Computed values

We ran DFT-r2SCAN on Ca3Au3Sb4 (I-43d) and found that its magnetic moment is 0.00 μB per formula unit. When Ba3PtO5 (P4/mbm) is calculated with DFT-r2SCAN, the net moment is 2.00 μB per formula unit. We ran PBE+U on CsLaCrO4 (P4/nmm) and found that its total magnetic moment is 0.00 μB per formula unit. When Mo2ZnN (P63/mmc) is calculated with DFT-PBEsol, the magnetic moment is 0.00 μB per formula unit. We ran DFT-r2SCAN on Tl2Cd2Te3 (P-4m2) and found that its magnetic moment per formula unit is 0.00 μB. When CrP2O7 (P21/c) is calculated with r2SCAN+U, the net moment is 2.0 μB/formula unit. When BaV3O8 (C2/m) is calculated with BEEF-vdW (remark: another spin order may be lower), the net magnetic moment is 1.00 μB per formula unit. We ran r2SCAN+rVV10 on In2S3 (R-3c) and found that its total magnetic moment per formula unit is 0.00 μB. We ran DFT-r2SCAN on CaLaCuGaO5 (Cm) and found that its magnetic moment per formula unit is 0.00 μB. When SrFe2Se4 (I4/m) is calculated with v2-sregTM (remark: other calculations of this phase find no net moment), the magnetic moment is 4.05 μB/formula unit. When TiTa2O6 (C2/m) is calculated with r2SCAN+U, the magnetic moment is 0.00 μB/formula unit. We ran DFT-r2SCAN on SrPuF6 (Fm-3m) (remark: the magnetic order is undecided) and found that its net moment is 4.0 μB per formula unit. When Li2VSe2 (P-4m2) is calculated with DFT-PBEsol (remark: another spin order may be lower), the net magnetic moment is 3.00 μB/formula unit. We ran DFT-r2SCAN on NdPdSn (Pnma) (remark: 4f moments left out) and found that its total magnetic moment is 0.00 μB per formula unit. We ran PBE+D3(BJ) on WVS3Se (P3m1) (remark: another spin order may be lower) and found that its magnetic moment is 0.75 μB per formula unit. We ran vdW-DF-C09 on Ti3CrCuTe8 (R3m) (remark: another spin order may be lower) and found that its magnetic moment per formula unit is 3.02 μB. We ran r2SCAN+rVV10 on CrGeTe3 (R-3) and found that its total spin moment is 3.0 μB/formula unit. We ran DFT-PBEsol on Ni15Al4 (P4/mmm) (remark: another spin order may be lower) and found that its total spin moment per formula unit is 4.58 μB. We ran DFT-r2SCAN on Ca4SiO2 (Amm2) and found that its magnetic moment per formula unit is 0.00 μB. When LuInO3 (P63cm) is calculated with DFT-r2SCAN, the magnetic moment per formula unit is 0.00 μB. When TiCoPtZn (I-4m2) is calculated with HSEsol, the magnetic moment per formula unit is 0.00 μB. When NbS4 (C2) is calculated with HSEsol, the net magnetic moment is 0.00 μB per formula unit. We ran DFT-r2SCAN on Cu2ZrGeO6 (P-1) and found that its net moment per formula unit is 0.00 μB. When CsV4O8 (Cm) is calculated with DFT-r2SCAN, the total magnetic moment is 5.00 μB per formula unit. When Ca2Rh2Sb (C2/c) is calculated with r2SCAN+rVV10, the magnetic moment is 0.00 μB per formula unit. We ran DFT-PBE on Ta3WMoC4 (R3m) and found that its magnetic moment per formula unit is 0.00 μB. When MoRu3 (Fm-3m) is calculated with DFT-PBE (remark: another spin order may be lower), the net moment per formula unit is 2.24 μB. When Cr2BrCl3 (Pm) is calculated with r2SCAN+rVV10, the magnetic moment is 0.00 μB/formula unit. When Mn2VAl (Fm-3m) is calculated with DFT-r2SCAN, the total magnetic moment is 4.19 μB/formula unit. When Tb2O2Te (I4/mmm) is calculated with r2SCAN+rVV10 (remark: 4f moments left out), the magnetic moment is 0.00 μB per formula unit. When Li3Mn(CO3)3 (Ama2) is calculated with r2SCAN+U (remark: the magnetic order is undecided), the net moment per formula unit is 4.0 μB. When Ta4Nb2As3 (Amm2) is calculated with DFT-PBE, the net moment is 0.00 μB/formula unit.